First-principles data

formula & space group & theory & remark & magnetic moment [μB/formula unit] \\
\hline
cubic SrAuSb & F$\bar{4}$3m & r2SCAN+rVV10 & - & 0.00 \\
monoclinic Ti$_4$CNF$_4$ & P2/m & r2SCAN+rVV10 & - & 0.00 \\
FeCoNi2 & R3m & PBE & another spin order may be lower & 5.73 \\
tetragonal Ta$_2$Be & I4/mcm & PBE & - & 0.00 \\
NaCrO(PO4) & C2/c & r2SCAN+U & - & 2.0 \\
U-Ru-In compound URu2In & Pa-3 & PBE & - & 0.66 \\
trigonal NiAuSn$_2$ & P$\bar{3}$m1 & r²SCAN & - & 0.00 \\
rhombohedral NiPtF$_6$ & R$\bar{3}$ & vdW-DF-C09 & - & 2.0 \\
Ba2ZrS4 & P42/ncm & r2SCAN+rVV10 & - & 0.00 \\
orthorhombic Al$_2$Ge & Pmma & r²SCAN & - & 0.00 \\
rock-salt MnO & - & optB86b-vdW & in its own antiferromagnetic order & 0.00 \\
cubic PuAl$_3$ & Pm$\bar{3}$m & PBEsol & not the ground state & 5.41 \\
monoclinic Tl$_4$Ca$_3$O$_9$ & Cm & r²SCAN & - & 0.00 \\
orthorhombic Ba$_3$NbAs$_3$O & Pnma & HSE06 & - & 0.00 \\
orthorhombic CrTeBr & Pmmn & r2SCAN+rVV10 & the magnetic order is undecided & 3.05 \\
TiRh2Be & Fm-3m & r²SCAN & - & 0.00 \\